[r²SCAN] Y8Ge3Se4S [R-3m]: average partial charge on yttrium by Bader partitioning = 1.76 e, average partial charge on germanium by Bader partitioning = -2.13 e, average partial charge on selenium by Bader partitioning = -1.52 e, average partial charge on sulfur by Bader partitioning = -1.60 e
[r²SCAN] NiAgIn [Cmcm]: average partial charge on nickel by Bader partitioning = -0.26 e, average partial charge on silver by Bader partitioning = -0.15 e, average partial charge on indium by Bader partitioning = 0.41 e
[r²SCAN] Co4 In1 Sn6 [#121]: average partial charge on cobalt by Bader partitioning = -0.44 e, average partial charge on indium by Bader partitioning = 0.33 e, average partial charge on tin by Bader partitioning = 0.24 e
[r2SCAN+rVV10] P1 Sb2 Sn4 [#166]: average partial charge on tin by Bader partitioning = 0.45 e, average partial charge on antimony by Bader partitioning = -0.43 e, average partial charge on phosphorus by Bader partitioning = -0.95 e
[r²SCAN] MgMnCo2C [P4/mmm]: average partial charge on magnesium by Bader partitioning = 1.57 e, average partial charge on manganese by Bader partitioning = 0.27 e, average partial charge on cobalt by Bader partitioning = -0.17 e, average partial charge on carbon by Bader partitioning = -1.49 e
[r²SCAN] Ba1 Ga6 Zn2 [#123]: average partial charge on barium by Bader partitioning = 1.24 e, average partial charge on zinc by Bader partitioning = -0.13 e, average partial charge on gallium by Bader partitioning = -0.16 e
[r²SCAN] C1 K1 N5 O2 [#14]: average partial charge on potassium by Bader partitioning = 0.90 e, average partial charge on carbon by Bader partitioning = 1.42 e, average partial charge on oxygen by Bader partitioning = -0.50 e, average partial charge on nitrogen by Bader partitioning = -0.27 e
[r²SCAN] Mg4ZnGa2 [R-3m]: average partial charge on magnesium by Bader partitioning = 1.50 e, average partial charge on zinc by Bader partitioning = -1.09 e, average partial charge on gallium by Bader partitioning = -2.44 e